Calculated properties

Within rev-vdW-DF2, W4S6TeSe in Pm, no. 6 is found to have a unit cell volume of 230.5 Å³, a number of formula units Z of 1 and a volume per atom of 19.21 Å³.
Au2UB2C in I4/mmm, no. 139 was studied in N12, where its unit cell volume (12 atoms) equals 161.1 Å³ and its volume per atom equals 13.42 Å³.
Within r²SCAN+rVV10, AlLiSi2P4 in I-4, no. 82 is found to have a unit cell volume (Z = 2) of 304.0 Å³.
CoLaMg2Ba in P4/mmm, no. 123 was studied in PBEsol, where its unit cell volume (5 atoms) equals 137.1 Å³.
Within PBEsol, SnFe6Ge in P4/mmm, no. 123 is found to have a unit cell volume of 98.23 Å³ and a number of formula units Z of 1.
Within PBEsol, orthorhombic lanthanum tantalate is found to have a unit cell volume of 324.2 Å³ and a number of atoms in the cell of 24.
MoVTaS6 in P3m1, no. 156 was studied in r²SCAN+D3(BJ) (remark: doubtful), where its unit cell volume equals 163.7 Å³, its number of formula units Z equals 1 and its volume per atom equals 18.19 Å³.
SnRuBa2O6 in P4/mmm, no. 123 was studied in SevenNet-l3i5 (machine-learned potential), where its unit cell volume (10 atoms) equals 140.9 Å³.
Within MACE-MPA-0 (machine-learned potential), Sn3ZrS6Se2 in Cm, no. 8 is found to have a unit cell volume of 603.6 Å³ and a number of formula units Z of 2.
Within r²SCAN+rVV10, TcGaI3Cl4 in P2_1/m, no. 11 is found to have a unit cell volume (18 atoms) of 545.2 Å³.
Within MACE-MPA-0 (machine-learned potential), hafnium germanate in P2/c, no. 13 is found to have a unit cell volume (Z = 2) of 149.3 Å³.
Au3Ba in Pm-3m, no. 221 was studied in PBE, where its unit cell volume equals 101.1 Å³ and its number of formula units Z equals 1.
AuCuO in P21/m was studied in HSE06, where its unit cell volume (Z = 4) equals 184.6 Å³.
Within PBEsol, SrLa3Te4 in Pm-3m is found to have a unit cell volume (8 atoms) of 265.1 Å³.
Within r²SCAN, CeThO4 in R-3m is found to have a unit cell volume (hexagonal axes, Z = 3) of 252.7 Å³.
In2PBi in I-42d was studied in r²SCAN, where its unit cell volume (16 atoms) equals 502.7 Å³.